Calculated properties

1. Ba₂Cu₃Sn₅ (Ibam, No. 72): r²SCAN, for the best-conducting or the mean polarisation lowest plasmon energy for the most conductive or the average polarisation 11.70 eV
2. ZnSc₈Hf₃Zr₄N₁₆ (R3m, No. 160): r²SCAN, for the best-conducting or the mean polarisation lowest plasmon energy for the most conductive or the average polarisation 2.14 eV
3. Ti₃Si (P4₂/n, No. 86), wavelength: 633, thickness: 10: PBEsol, for the best-conducting or the mean polarisation (remark: above a zero of ε1 at 1.13 eV that is too damped to count) lowest plasmon energy for the most conductive or the average polarisation 17.27 eV
4. Mg₄Hf₁₁N₁₆ (I4/mmm, No. 139): r²SCAN, for the best-conducting or the mean polarisation lowest plasmon energy for the most conductive or the average polarisation 1.98 eV
5. Ta₂NbRh (Fm3̄m, No. 225): r²SCAN, for the best-conducting or the mean polarisation (remark: above a zero of ε1 at 0.46 eV that is too damped to count) lowest plasmon energy for the most conductive or the average polarisation 11.23 eV
6. ScTi₄Si₂N₈ (R3̄m, No. 166): r²SCAN, for the best-conducting or the mean polarisation lowest plasmon energy for the most conductive or the average polarisation 1.81 eV
7. Y₄BiTiTe₄ (I4/m, No. 87), wavelength: 633, thickness: 10: r²SCAN, for the best-conducting or the mean polarisation (remark: above a zero of ε1 at 1.67 eV that is too damped to count) lowest plasmon energy for the most conductive or the average polarisation 15.82 eV
8. KLiBa₂Ag₂Po₂Te₄ (Pmmn, No. 59): r²SCAN+rVV10, for the best-conducting or the mean polarisation (remark: above a zero of ε1 at 0.32 eV that is too damped to count) lowest plasmon energy for the most conductive or the average polarisation 2.15 eV